Calculated properties

formula; symmetry; case; method; remark; result
CuCrSe2; R3m; -; r²SCAN; -; "root mean square atomic displacement (Cu, ∥ c, 298 K) 0.088 Å; root-mean-square displacement of copper perpendicular to the c axis at 298 K 0.142 Å; root mean square atomic displacement (Cr, ∥ c, 298 K) 0.080 Å; root-mean-square displacement of chromium perpendicular to the c axis at 298 K 0.083 Å; root mean square atomic displacement (Se, ∥ c, 298 K) 0.085 Å; root-mean-square displacement of selenium perpendicular to the c axis at 298 K 0.085 Å"
HgMnSSe; No. 8; -; r²SCAN; not the ground state; highest spin magnetic moment among all atomic sites 4.443 μB
Cu2ZnSiSe2S2; C2; -; r²SCAN; -; "r2SCAN phonon thermal conductivity in the a direction at 300 K from Boltzmann transport theory 5.67 W m-1 K-1; BTE-calculated b-direction phonon thermal conductivity κph at 300 K in r2SCAN 5.68 W m-1 K-1; c-axis phonon thermal conductivity κph at T = 300 K (Boltzmann transport equation, r²SCAN meta-GGA) 5.82 W m-1 K-1; phonon MFP at 50% of cumulative κL at 300 K from the Boltzmann transport equation with r2SCAN 174.7 nm; κL (avg., isotopically pure, 300 K, r2SCAN-BTE) 5.76 W m-1 K-1; four-phonon scattering fraction for heat-carrying modes at 300 K from the Boltzmann transport equation with r2SCAN 12.1 %"
CuC6O4N8H4; P-1; -; r2SCAN+rVV10; -; "energy above the convex hull 574 meV atom⁻¹; atomization energy per atom 4.69 eV per atom; crystal density 2.14 g/cm3"
RbTlNiCl6; No. 149; -; r2SCAN+U+rVV10; -; theoretical band-gap energy 2.68 eV
BaPd5Bi2; No. 71; -; r²SCAN; -; theoretical Eg (with SOC) 0.00 eV
Fm-3m NbN(100) on Pbcn MgTe2O5(110); -; -; r2SCAN+rVV10; -; "shortest interfacial contact distance 2.14 Å; interface dipole (ID) -1.72 eV"
ScCmO4; No. 123; -; r²SCAN; -; "average Bader volume per Sc atom 8.4 Å³; Bader basin volume averaged over Cm sites 14.0 Å³; average Bader volume per O atom 11.9 Å³"
Co2Rh3; No. 12; -; r2SCAN + SOC; -; net spin magnetization 1.13 T
MgNiO3; No. 148; (0001) surface plane, 9.0 Å film; HISS; -; surface EA 5.89 eV
YSiBO5; P31; -; HSE06; -; "ε_inf 3.10; optical refractive index 1.76; n_max − n_min 0.016; sub-gap reflectivity R 0.076; electronic polarisability 8.23 Å³ per formula unit"
CdI2-type SnSe2; -; -; r2SCAN+rVV10 and r2SCAN; -; "conduction-band Fröhlich electron–phonon coupling constant 0.621; electron polaron binding energy 16 meV; polaronic electron mass 0.38 m0; effective longitudinal optical phonon frequency 25 meV"